Calculated properties

We ran r²SCAN, static, by perturbation theory on defect chalcopyrite cadmium thiogallate and found that its powder average of the second-order non-linear coefficient d at zero frequency is 13.56 pm/V and its maximum static SHG coefficient for parallel polarizations is 18.52 pm/V.

When Li5Ti3Ge2B5O20 (space group #5) is calculated with r²SCAN, static, by perturbation theory, the powder average of the second-order non-linear coefficient d at zero frequency is 4.52 pm/V and the maximum static SHG coefficient for parallel polarizations is 6.20 pm/V.

When ZnGaAsTe (space group #9) is calculated with r²SCAN, static, by perturbation theory, the powder average of the second-order non-linear coefficient d at zero frequency is 92.41 pm/V and the maximum static SHG coefficient for parallel polarizations is 133.17 pm/V.

We ran r²SCAN, static, by perturbation theory on LN-type zinc metatitanate and found that its powder average of the second-order non-linear coefficient d at zero frequency is 10.91 pm/V and its maximum static SHG coefficient for parallel polarizations is 25.50 pm/V.

When barium titanium germanate (space group #100) is calculated with r²SCAN, static, by perturbation theory, the powder average of the second-order non-linear coefficient d at zero frequency is 3.09 pm/V and the maximum static SHG coefficient for parallel polarizations is 3.54 pm/V.

We ran r²SCAN, static, by perturbation theory on SrBeSiO4 (space group #82) and found that its powder average of the second-order non-linear coefficient d at zero frequency is 0.88 pm/V and its maximum static SHG coefficient for parallel polarizations is 1.20 pm/V.

We ran r²SCAN, static, by perturbation theory on SrRuZnH6 (space group #216) and found that its powder average of the second-order non-linear coefficient d at zero frequency is 21.42 pm/V and its maximum static SHG coefficient for parallel polarizations is 29.27 pm/V.

We ran r²SCAN, static, by perturbation theory on LiSrLuN2 (space group P3m1) and found that its powder average of the second-order non-linear coefficient d at zero frequency is 13.03 pm/V and its maximum static SHG coefficient for parallel polarizations is 19.94 pm/V.

When Ga3(AsO4)(PO4)2 (space group #82) is calculated with r²SCAN, static, by perturbation theory, the powder average of the second-order non-linear coefficient d at zero frequency is 1.23 pm/V and the maximum static SHG coefficient for parallel polarizations is 1.68 pm/V.